Calculated properties

[r2SCAN+rVV10] C5H4Br2S4 [P21/c]: hole mass (at 11° from a) = 3.3 m_e, hole mass (at 11° from the normal to the ab plane) = 4.8 m_e, hole mass (along b) = 16 m_e
[r2SCAN] Li2Mg3NpS6 [C2/m]: hole mass (at 2° from c) = 3.0 m_e, hole mass (along b) = 15 m_e, hole mass (at 2° from the normal to the bc plane) = 20 m_e
[r2SCAN+rVV10] Tl2LaHoS4 [P2/m]: hole mass (normal to the ab plane) = 0.24 m_e, hole mass (along b) = 0.62 m_e, hole mass (along a) = 0.62 m_e
[r2SCAN+rVV10] C11H8Br2 [P21]: hole mass (along b) = 2.9 m_e, hole mass (at 16° from the normal to the ab plane) = 8.0 m_e, hole mass (at 16° from a) = 8.3 m_e
[r2SCAN+rVV10] Cs4KNaSb2 [P-6m2]: hole mass (in the ab plane) = 2.7 m_e, hole mass (along c) = 6.3 m_e
[r2SCAN] LaPa3N6 [P21/m]: hole mass (along b) = 0.72 m_e, hole mass (at 2° from the normal to the bc plane) = 1.8 m_e, hole mass (at 2° from c) = 3.2 m_e
[r2SCAN+rVV10] K3BiNp2Se6 [C2/m]: hole mass (along a) = 4.2 m_e, hole mass (normal to the ab plane) = 44 m_e
[r2SCAN] Ca11Si9As16 [P1]: hole mass (at 6° from [110]) = 1.6 m_e, hole mass (at 7° from [1−10]) = 5.0 m_e
[r2SCAN] Sc2SeS2 [Immm]: hole mass (along a) = 0.29 m_e, hole mass (along c) = 0.53 m_e, hole mass (along b) = 0.90 m_e
[r2SCAN+U] NaTl2Ni2F7 [I4/mmm]: hole mass (in the ab plane) = 1.4 m_e
[r2SCAN] YTiO3F [C2/m]: hole mass (along b) = 1.8 m_e, hole mass (along a) = 5.3 m_e
[r2SCAN] Sm2Te4O11 [C2/c]: hole mass (at 4° from the normal to the ab plane) = 1.1 m_e, hole mass (along b) = 3.4 m_e, hole mass (at 4° from a) = 5.2 m_e
[r2SCAN] NaCuO [I4/mmm]: hole mass (in the ab plane) = 7.0 m_e, hole mass (along c) = 5.7 m_e
[r2SCAN] RbTmO2 [R-3m]: hole mass (in the ab plane) = 1.7 m_e, hole mass (along c) = 3.3 m_e
[r2SCAN+rVV10] Na2SrThBr8 [P2/m]: hole mass (at 8° from [101]) = 3.6 m_e, hole mass (at 6° from [10−1]) = 16 m_e
[r2SCAN+rVV10] Li3Nd2SmTe6 [C2/m]: hole mass (normal to the ab plane) = 0.23 m_e, hole mass (along b) = 1.3 m_e, hole mass (along a) = 1.4 m_e
[r2SCAN+rVV10] C4H3N5 [P21/c]: hole mass (along b) = 8.2 m_e, hole mass (at 19° from the normal to the bc plane) = 16 m_e
[r2SCAN] phenakite-type LiGaSiO4: hole mass (in the ab plane) = 9.0 m_e, hole mass (along c) = 8.5 m_e
[r2SCAN] Li2BeSiS4 [I-4]: hole mass (in the ab plane) = 1.5 m_e, hole mass (along c) = 1.1 m_e
[r2SCAN+U] Na2CoGeO4 [Pmn21]: hole mass (along a) = 9.7 m_e, hole mass (along c) = 14 m_e
[r2SCAN+U] Co2Fe3Sb(PO4)6 [P1]: hole mass (at 14° from c) = 6.7 m_e, hole mass (at 21° from b) = 11 m_e, hole mass (at 12° from the normal to the bc plane) = 23 m_e
[r2SCAN+rVV10] K3InCl6 [P21/c]: hole mass (at 10° from c) = 2.8 m_e, hole mass (along b) = 4.4 m_e, hole mass (at 10° from the normal to the bc plane) = 5.6 m_e
[r2SCAN] Cs2Pu(PO4)2 [P-3m1]: hole mass (in the ab plane) = 1.7 m_e
[r2SCAN+U+rVV10] FrCoCl3 [P63/mmc]: hole mass (in the ab plane) = 3.9 m_e, hole mass (along c) = 2.5 m_e
[r2SCAN+rVV10] K2Sb2TeS3 [P1]: hole mass (along a) = 0.34 m_e, hole mass (at 16° from the normal to the ab plane) = 2.2 m_e, hole mass (at 10° from the normal to the ac plane) = 2.9 m_e
[r2SCAN] CeCdPN [R-3m]: hole mass (in the ab plane) = 0.84 m_e, hole mass (along c) = 2.9 m_e
[r2SCAN+rVV10] C20H22Cl2CuN2O2 [P-1]: hole mass (at 17° from [1−11]) = 3.0 m_e, hole mass (at 23° from b) = 8.2 m_e, hole mass (at 17° from [11−1]) = 22 m_e
[r2SCAN] PdS2O7 [P21/c]: hole mass (at 14° from the normal to the bc plane) = 5.0 m_e, hole mass (along b) = 6.5 m_e, hole mass (at 14° from c) = 9.7 m_e
[r2SCAN+rVV10] Rb2MgTe2 [Ibam]: hole mass (along c) = 1.0 m_e, hole mass (along b) = 1.9 m_e, hole mass (along a) = 9.7 m_e
[r2SCAN] KPdF4 [Cmcm]: hole mass (along a) = 0.24 m_e, hole mass (along c) = 0.54 m_e
[r2SCAN+U+rVV10] Cs2MoI4Cl2 [P-1]: hole mass (at 21° from [1−10]) = 0.60 m_e, hole mass (at 13° from c) = 4.3 m_e, hole mass (at 24° from [11−1]) = 10 m_e
[r2SCAN+U] Ag2ZnCoF6 [P21/c]: hole mass (normal to the ab plane) = 34 m_e